Computed values

Within r2SCAN+rVV10, TbMg(100) [Pm$\bar{3}$m]/Sc$_{2}$Si$_{2}$O$_{7}$(110) [C2/m] (remark: this method failed a lab check: work of separation) is found to have a work of separation of 1.47 J/m^2.

Within r2SCAN+rVV10, Fm-3m SrO(100) on C2/c SrGeO3(100), fit 2 is found to have a work of separation of 0.560 J/m^2, a shortest interatomic distance across the interface of 2.32 Å and a dipole-induced potential shift at the interface of 0.487 eV.

CoAl(110) [Pm$\bar{3}$m]/Nb$_{5}$Te$_{4}$(110) [I4/m] was studied in r2SCAN+rVV10, where its work of separation equals 1.58 J/m^2, its shortest interatomic distance across the interface equals 2.43 Å and its Φ(film) − Φ(substrate) equals 1.05 eV.

PrH$_{2}$(111) [Fm$\bar{3}$m]/Lu$_{2}$O$_{3}$(110) [Ia$\bar{3}$] was studied in r2SCAN+rVV10 (remark: this method failed a lab check: work of separation), where its work of separation equals 1.08 J/m^2.

Within r2SCAN+rVV10, CuGaS$_{2}$(110) [I$\bar{4}$2d]/Lu$_{2}$WO$_{6}$(001) [P2/c] is found to have a work of separation of 1.31 J/m^2, a shortest interatomic distance across the interface of 1.82 Å and a dipole-induced potential shift at the interface of 0.93 eV.

Within r2SCAN+rVV10, P42/mnm SnO2(110) on P-4m2 Ga2AsP(100) [zincblende (110)] is found to have a work of separation of 1.47 J/m^2, a shortest interatomic distance across the interface of 1.67 Å and a dipole-induced potential shift at the interface of 0.959 eV.

Within r2SCAN+rVV10, Zn(0001) in contact with graphite-structured C(0001) (remark: this method failed its lab check) is found to have a work of separation of 0.42 J/m^2, a min(W$_{sep}$, 2γ_metal) of 0.42 J/m^2 and a contact angle (CA) of 106 deg.

Within r2SCAN+rVV10, MgO(100) [Fm$\bar{3}$m]/Pb$_{2}$OClF(010) [Cmme] is found to have a work of separation of 0.292 J/m^2, a shortest interatomic distance across the interface of 2.70 Å and a dipole-induced potential shift at the interface of -0.124 eV.

Within r2SCAN+rVV10, Al(100) [Fm$\bar{3}$m]/Ti$_{3}$InN(100) [Pm$\bar{3}$m] is found to have a work of separation of 2.98 J/m^2, a shortest interatomic distance across the interface of 2.06 Å and a Φ(film) − Φ(substrate) of 0.678 eV.

ScGe$_{2}$(010) [Cmcm]/Ba$_{2}$CaWO$_{6}$(110) [I4/m] was studied in r2SCAN+rVV10 (remark: this method failed a lab check: work of separation), where its work of separation equals 1.58 J/m^2.

Within r2SCAN+rVV10, V$_{2}$GaC(0001) [P6$_{3}$/mmc]/YF$_{3}$(010) [Pnma] (remark: this method failed a lab check: work of separation) is found to have a work of separation of 0.849 J/m^2.

Ag$_{2}$BaS$_{2}$(0001) [P$\bar{3}$m1]/Si(110) [Fd$\bar{3}$m], fit 2 was studied in r2SCAN+rVV10, where its work of separation equals 1.11 J/m^2, its shortest interatomic distance across the interface equals 2.23 Å and its dipole-induced potential shift at the interface equals -0.509 eV.